First-principles data

r2SCAN+rVV10 gives a random alloy of W0.872Te0.128S2 (R3m) (remark: The semilocal gap was 0.10 eV narrower at other k-points than at the end members' valleys, so the gap is too wide by about that) an E_f of -0.68 eV atom⁻¹.
r2SCAN gives TbGa intermetallic (Cmcm) an E_f of -0.76 eV atom⁻¹.
HSE06 predicts that the potassium scandium gallium oxide KSc2GaO5 (P63/mmc) has an E_f of -2.85 eV atom⁻¹.
r2SCAN+rVV10 predicts that C8H6Cd2I4N4 (P21/c) has an E_f of -0.08 eV atom⁻¹.
r2SCAN predicts that VCo2Pt intermetallic (P4/mmm) has an E_f of -0.26 eV atom⁻¹.
HSE06 predicts that Ca2Zn2SiAl (P-6m2) (remark: doubtful: it relaxed to a cell whose proportions differ from the given one's by over 8%) has an E_f of -0.31 eV atom⁻¹.
r2SCAN+rVV10 gives Ba4GeSI2 (P2/m) an E_f of -1.68 eV atom⁻¹.
r2SCAN predicts that GdRhGa intermetallic (C2/m) (remark: doubtful: it includes the strain energy of another functional's geometry) has an E_f of -0.80 eV atom⁻¹.
WC gives HgZnSTe (I212121) (remark: doubtful: it includes the strain energy of another functional's geometry) an E_f of -0.36 eV atom⁻¹.
r2SCAN+U predicts that Lu24Cu7NbO48 (P1) has an E_f of -3.21 eV atom⁻¹.
r2SCAN+rVV10 predicts that Rb6Au3ICl2 (C2/m) has an E_f of -1.10 eV atom⁻¹.
r2SCAN gives GdCuAl2 intermetallic (Cmmm) an E_f of -0.45 eV atom⁻¹.
GAM predicts that the hafnium titanium niobium nitride Hf2Ti2NbN5 (R-3m) (remark: doubtful: it includes the strain energy of another functional's geometry) has an E_f of -0.88 eV atom⁻¹.
r2SCAN+rVV10 gives Ga8O11F2 (C2/m) an E_f of -2.21 eV atom⁻¹.
r2SCAN+D3 gives Ba(IO3)2·H2O (C2/c) an E_f of -1.15 eV atom⁻¹. Experiment gives it a formation enthalpy of -316 kcal/mol for Ba(IO3)2(H2O), or -1.142 eV/atom (298 K).
r2SCAN gives the yttrium cobalt cadmium carbide Y2CoCdC (P4/mmm) an E_f of -0.36 eV atom⁻¹.
HSE06 predicts that the sodium lanthanum ruthenium oxide NaLa2RuO6 (C2/m) (remark: not the ground state) has an E_f of -2.45 eV atom⁻¹.
SevenNet-l3i5 (machine-learned potential) gives La2Ir5Ni5 (Pmmm) an E_f of -0.37 eV atom⁻¹.
r2SCAN predicts that the platinum zinc arsenide Pt8Zn2As (P4/mmm) has an E_f of -0.35 eV atom⁻¹.
r2SCAN+U gives CuZnTiO4 (Imma) an E_f of -2.12 eV atom⁻¹.
r2SCAN+rVV10 gives Sc13Os3Br16 (Pnnm) an E_f of -1.48 eV atom⁻¹.
r2SCAN predicts that NiPd2Pt7Sb2 (Cmmm) has an E_f of -0.17 eV atom⁻¹.
r2SCAN, corrected for spin-orbit coupling predicts that Bi4GeTe7 (P-3m1) has an E_f of -0.15 eV atom⁻¹. Experiment gives Bi4GeTe7 (P-3m1) a formation enthalpy of -231.7 kJ/mol (298 K, EMF).
r2SCAN predicts that ZrPd4In3 intermetallic (P4/mmm) has an E_f of -0.64 eV atom⁻¹.